formula, symmetry, functional, remark, result
theta-Al2O3, C2/m, PET-OMat-S (machine-learned potential), -, unit cell volume (Z = 4) 193.0 Å³; volume per atom 9.648 Å³
Cs2K2AuSb, P-6m2, r2SCAN+rVV10, -, unit cell volume (6 atoms) 238.0 Å³; volume per atom 39.67 Å³
Ca4P2HI, R-3m, PBEsol, -, unit cell volume (hexagonal axes) 589.5 Å³; number of formula units Z 3
alpha-Ti3AlC2, -, PET-OMat-S (machine-learned potential), -, unit cell volume (Z = 2) 153.3 Å³
Ti2CN, P4/mmm, PBEsol, -, unit cell volume 38.32 Å³; number of atoms in the cell 4
Sn2ReWS6Se2, Cm, rev-vdW-DF2, -, unit cell volume 511.4 Å³; number of atoms in the cell 24
RbP, P212121, r2SCAN, -, unit cell volume (16 atoms) 501.0 Å³
GeBiS, C2/m, r2SCAN+rVV10, -, unit cell volume (Z = 4) 322.7 Å³; volume per atom 26.89 Å³
BaYSe2H, P4/mmm, SG4, -, unit cell volume 127.6 Å³; number of formula units Z 1
SnGe4Se3Te2, I4mm, r2SCAN, -, unit cell volume 518.0 Å³; number of formula units Z 2
La3Sb, Pm-3n, r2SCAN+rVV10, -, unit cell volume (8 atoms) 258.3 Å³
HfSnS4, I-4m2, r2SCAN, -, unit cell volume 303.9 Å³; number of atoms in the cell 12
TmV4Ni5In2, P4/mbm, PBE, -, unit cell volume (Z = 2) 355.0 Å³; volume per atom 14.79 Å³
Li3SH, Pm-3m, PET-OMat-S (machine-learned potential), -, unit cell volume (Z = 1) 54.95 Å³; volume per atom 10.99 Å³
Ga4SnO7, Pmn21, HSE06, -, unit cell volume (24 atoms) 358.8 Å³
ZnO, -, PET-OMat-S (machine-learned potential), -, unit cell volume (Z = 2) 49.64 Å³
Y4Co4InGa, P4/m, r2SCAN, doubtful: it relaxed to a cell whose proportions differ from the given one's by over 8%, unit cell volume 199.3 Å³; number of atoms in the cell 10; volume per atom 19.93 Å³
MnCd4In8Sn3As16, I-4m2, r2SCAN+rVV10, -, unit cell volume 1767 Å³; number of formula units Z 2
Cs2F, P-3m1, vdW-DF3-opt2, -, unit cell volume (Z = 1) 138.3 Å³
BeCu2GeS4, I-42m, SOGGA, -, unit cell volume 266.3 Å³; number of atoms in the cell 16
cubic PbVO3, -, PET-OMat-S (machine-learned potential), -, unit cell volume 61.22 Å³; number of formula units Z 1
Fe5Ir, P4/mmm, MACE-MPA-0 (machine-learned potential), -, unit cell volume (6 atoms) 74.40 Å³
GaAlPSb, Pmm2, PET-MAD-S 1.6 (machine-learned potential), -, unit cell volume 98.03 Å³; number of formula units Z 1
Ca2PdPtAu2Al4, Amm2, r2SCAN, -, unit cell volume 391.4 Å³; number of formula units Z 2